Simulation summary

triclinic C<sub>12</sub>H<sub>19</sub>N<sub>5</sub>O<sub>2</sub> [P-1] by r2SCAN+rVV10 => carbon 2p occupation number per atom 2.6, normalized first moment of the occupied C 2p projected density of states about the VBM -6.16 eV, hydrogen 1s occupation number per atom 0.7, normalized first moment of the occupied H 1s projected density of states about the VBM -5.93 eV, oxygen 2p occupation number per atom 4.5, normalized first moment of the occupied O 2p projected density of states about the VBM -3.93 eV
rhombohedral AmF<sub>15</sub>Pb<sub>6</sub> [R3m] by r2SCAN => lead 6s occupation number per atom 1.9, normalized first moment of the occupied Pb 6s projected density of states about the VBM -5.98 eV, lead 6p occupation number per atom 0.7, normalized first moment of the occupied Pb 6p projected density of states about the VBM -4.99 eV, americium 6d occupation number per atom 0.9, normalized first moment of the occupied Am 6d projected density of states about the VBM -5.34 eV
rhombohedral C<sub>2</sub>CdO<sub>6</sub>Pb [R-3] by r2SCAN => carbon 2p occupation number per atom 1.4, normalized first moment of the occupied C 2p projected density of states about the VBM -6.27 eV, oxygen 2p occupation number per atom 4.8, normalized first moment of the occupied O 2p projected density of states about the VBM -3.52 eV
cubic CoCr<sub>4</sub>MnS<sub>8</sub> [F-43m] by r2SCAN => cobalt 3d occupation number per atom 7.4, normalized first moment of the occupied Co 3d projected density of states about the VBM -2.39 eV, manganese 3d occupation number per atom 5.3, normalized first moment of the occupied Mn 3d projected density of states about the VBM -3.00 eV, chromium 3d occupation number per atom 4.7, normalized first moment of the occupied Cr 3d projected density of states about the VBM -2.23 eV
orthorhombic Al<sub>4</sub>NbPt<sub>5</sub> [Pmmm] by r2SCAN => niobium 4d occupation number per atom 4.2, normalized first moment of the occupied Nb 4d projected density of states about E<sub>F</sub> -2.65 eV, platinum 5d occupation number per atom 9.0, normalized first moment of the occupied Pt 5d projected density of states about E<sub>F</sub> -4.49 eV, aluminum 3p occupation number per atom 2.2, normalized first moment of the occupied Al 3p projected density of states about E<sub>F</sub> -5.36 eV
La2ZnP4 [P-4m2] by r2SCAN => lanthanum 5d occupation number per atom 2.1, lanthanum 4f occupation number per atom 0.2, normalized first moment of the occupied La 4f projected density of states about E<sub>F</sub> -1.50 eV, zinc 3d occupation number per atom 9.9, normalized first moment of the occupied Zn 3d projected density of states about E<sub>F</sub> -6.93 eV, phosphorus 3p occupation number per atom 3.8
C15H17IO3 [P-1] by r2SCAN+rVV10 => iodine 5p occupation number per atom 4.2, normalized first moment of the occupied I 5p projected density of states about the VBM -3.39 eV
tetragonal B<sub>24</sub>Ba<sub>3</sub>La [P4/mmm] by r2SCAN => boron 2p occupation number per atom 2.5, normalized first moment of the occupied B 2p projected density of states about E<sub>F</sub> -4.87 eV